Simulation summary

According to DFT-HSE06, Nb_Sn in rhombohedral Ba₆SnNb₄O₁₈ [R3̄m] has a transition level ε(+/0) measured from the VBM of 3.82 eV, a transition level ε(+/0) measured down from the CBM of 0.95 eV, a transition level ε(0/−) measured from the VBM of 3.95 eV and a transition level ε(0/−) measured down from the CBM of 0.82 eV.
According to DFT-HSE06, CoFeSb [P4/nmm] has a magnetic moment of 1.56 μB/atom.
According to DFT-r2SCAN, tetragonal La₂CrC₂ [P4₂/mnm] has a saturation magnetization of 0.13 T and a spin polarization at E_F of -1 %.
According to DFT-r2SCAN, orthorhombic LaPd₅P₂ [Immm] (remark: elastically unstable) has an elastic stiffness constant C44 of -7.2 GPa, an elastic stiffness constant C55 of 38.7 GPa and an elastic stiffness constant C66 of 42.8 GPa.
At the r²SCAN+rVV10 level, tetragonal Sn₄SbSe₃ [I4/mmm] shows a hyperbolic bandwidth of 0.00 eV and an average interband ε₂ between 800 and 2500 nm of 40.
At the PET-MAD-S 1.6 (machine-learned potential) level, rhombohedral ScVN₂ [R3̄m] shows a wavenumber of the lowest-lying optical phonon at the Brillouin zone centre (negative if imaginary) of 205.8 cm-1.
According to DFT-r2SCAN, cubic CaCu₃Ir₄O₁₂ [Im3̄] (remark: metallic, and in good metals electrons carry most of the heat) has a B/G ratio of 3.13, a P-wave velocity V_P of 6.02 km/s, a S-wave velocity V_S of 2.85 km/s, a Debye velocity of 3.21 km/s, a T_Debye of 438 K and a glass limit of κ_lat of 1.4 W m⁻¹ K⁻¹.
At the DFT-r2SCAN level, ScB₁₂ on diamond(001) shows an areal energy density of the interface of 1.87 J/m².
According to DFT-r2SCAN, BaAl4O7 [Pnma] has a wavenumber of the most intense infrared band of 757 cm-1, a highest infrared intensity among the vibrational modes of 970 km/mol, a total IR intensity of 7353 km/mol and a highest polar longitudinal optical phonon frequency of 985 cm-1.
According to r²SCAN+rVV10, NaTlTeBr6 [P-31c] has a mean atomic volume of 34.9 A^3/atom.
According to DFT-r2SCAN, an Al_Mg-Ga_Mg pair in rock-salt magnesium oxide has a transition level ε(2+/0) measured from the VBM of 4.51 eV.
At the DFT-HSE06 level, Alᵢ in amorphous La₄₀O₆₀ (⟨…⟩ over sites) (remark: this method failed its lab check; a learned potential made the glass) shows a transition level ε(3+/+) measured from the VBM of 3.92 eV and a transition level ε(3+/+) measured down from the CBM of 0.80 eV.
According to r²SCAN+rVV10, monoclinic Zn₂Sn₂SbP₃ [C2] has a mean atomic volume of 24.3 A^3/atom.
According to r²SCAN+rVV10 with HSE06 band edges, C49 ZrSi₂(010) on top of trigonal InSiTe₃(0001) (remark: this method failed a lab check: a barrier's change between two metals on one substrate) has an n-type Schottky barrier height of 0.0735 eV and a p-type Schottky barrier height of 0.800 eV.
According to r²SCAN+rVV10, a (001) slab of orthorhombic Cs₄Ta₂S₁₁ [Pca2₁] has an E_surf of 0.25 J/m².
At the DFT-r2SCAN level, pyrite-type platinum dibismuthide [Pa3̄] shows a ħω_p of 3.4 eV, an rms electron speed at E_F of 0.64 ×10⁶ m/s, a logarithmic average phonon frequency ω_log of 8.9 meV, a coupling-weighted RMS phonon energy of 11 meV, an electron-phonon coupling constant λ times mean square phonon energy of 28 meV² and a phonon energy at which the cumulative electron-phonon coupling λ(ω) reaches half its total of 9.2 meV.